DFT results

formula & space group & theory & second-order elastic constant C11 [GPa] & second-order elastic constant C12 [GPa] & second-order elastic constant C13 [GPa] & second-order elastic constant C33 [GPa] & second-order elastic constant C44 [GPa] & second-order elastic constant C66 [GPa] \\
\hline
YbVO4 & I41/amd & r2SCAN meta-GGA & 268 & 50.7 & 91.1 & 323 & 49.0 & 17.7 \\